Simulation summary

Formula & Space group & Theory & Remark & Result \\
\hline
YAg$_2$ScO$_4$ & #164 & r2SCAN & - & magnetic moment 0.00 μB per formula unit \\
Nd$_{16}$O$_{25}$ & #146 & r2SCAN & 4f moments left out; the magnetic order is undecided & total magnetic moment 2.00 μB per formula unit \\
MgV$_4$O$_{10}$ & #38 & r²SCAN+U & - & magnetic moment per formula unit 0.00 μB \\
NaZr$_3$N$_4$ & #221 & r2SCAN & - & net moment 0.00 μB/formula unit \\
Zn$_2$SbNi$_3$O$_8$ & #166 & PBEsol+SOC & not the ground state & total spin moment 5.00 μB per formula unit \\
Rb$_2$MnHgCl$_6$ & #148 & r2SCAN & not the ground state & total magnetic moment 5.0 μB per formula unit \\
antiperovskite Co$_3$InN & - & PBEsol & - & total magnetic moment 2.58 μB per formula unit \\
SrMg$_5$P$_4$ & #164 & r2SCAN & - & net moment 0.00 μB/formula unit \\
Sr$_3$La$_2$Sb$_4$ & #62 & r2SCAN & - & total spin moment 0.00 μB per formula unit \\
NiTlOF3 & P21 & PBE+U & - & net magnetic moment 0.00 μB/formula unit \\
Cu3AuGaAl3O8 & R-3m & r2SCAN & - & total magnetic moment 0.00 μB per formula unit \\
NaBa$_7$Sr$_{16}$Fe$_{16}$N$_{32}$ & #6 & r2SCAN & - & magnetic moment 0.09 μB per formula unit \\
LuSeCl & #59 & r²SCAN+D4 & - & net magnetic moment 0.00 μB per formula unit \\
PdHfF$_6$ & #163 & r2SCAN & - & magnetic moment per formula unit 0.00 μB \\
Lu$_3$Ir$_7$B$_2$ & #166 & r2SCAN & - & net moment 0.00 μB/formula unit \\
Au$_2$MoO$_4$(CO$_2$) & #134 & r²SCAN+rVV10 & - & total magnetic moment per formula unit 0.00 μB \\